{"formula": "MgCaO2", "sg": "R-3m", "xc": "CHGNet 0.3.0 (machine-learned potential)", "unit cell volume (hexagonal axes, Z = 3) [Å³]": 142.0}
{"formula": "tetragonal LaPdZn₂Si", "sg": "I4mm", "xc": "optB88-vdW", "unit-cell volume (Z = 2) [Å³]": 196.5, "volume per atom [Å³]": 19.65}
{"formula": "L11 PdPt", "xc": "vdW-DF-cx", "unit-cell volume (hexagonal axes) [Å³]": 89.14, "number of formula units Z": 3}
{"formula": "tetragonal SrAl₂TiO₆", "sg": "P4/mmm", "xc": "DFT (PBE)", "cell volume V [Å³]": 100.7, "number of formula units Z": 1}
{"formula": "cubic Ti₂TcNi", "sg": "Fm3̄m", "xc": "r2SCAN meta-GGA", "unit cell volume (Z = 4) [Å³]": 225.3}
{"formula": "cubic CsRbSnI₆", "sg": "F4̄3m", "xc": "DFT (PBEsol)", "unit cell volume [Å³]": 1523, "number of atoms in the cell": 36}
{"formula": "cubic AsTe", "sg": "Fm3̄m", "xc": "DFT-LDA", "unit cell volume (8 atoms) [Å³]": 195.2}
{"formula": "tetragonal Cd₂SnPbP₄", "sg": "I4̄", "xc": "LAK", "unit cell volume [Å³]": 441.3, "number of atoms in the cell": 16}
{"formula": "cubic technetium", "sg": "Fm3̄m", "xc": "r2SCAN meta-GGA", "cell volume V [Å³]": 57.14, "number of atoms in the cell": 4}
{"formula": "rhombohedral Ta₃Ru₄Zn", "sg": "R3̄m", "xc": "HSE06 hybrid DFT", "volume of the conventional unit cell (hexagonal axes, 24 atoms) [Å³]": 359.4}
{"formula": "tetragonal CsSn₂Cl₅", "sg": "I4/mcm", "xc": "PET-OMAD-S (machine-learned potential)", "cell volume (32 atoms) [Å³]": 940.5, "volume per atom [Å³]": 29.39}
{"formula": "tetragonal CaY₂Pd", "sg": "P4/mmm", "xc": "DFT (PBEsol)", "unit cell volume [Å³]": 113.1, "number of atoms in the cell": 4, "volume per atom [Å³]": 28.27}
{"formula": "IrAg3", "sg": "Pmm2", "xc": "DFT (PBE)", "cell volume [Å³]": 67.12, "number of atoms in the cell": 4}
{"formula": "orthorhombic Li₂SnTe₃", "sg": "Imm2", "xc": "DFT (PBEsol)", "conventional cell volume (Z = 2) [Å³]": 379.1, "volume per atom [Å³]": 31.59}
{"formula": "tetragonal gallium(III) telluride", "sg": "I4₁md", "xc": "r2SCAN meta-GGA", "cell volume V [Å³]": 714.9, "number of atoms in the cell": 20}
{"formula": "tetragonal Sr₂Zn₇In", "sg": "P4̄m2", "xc": "r2SCAN meta-GGA", "cell volume (10 atoms) [Å³]": 209.0}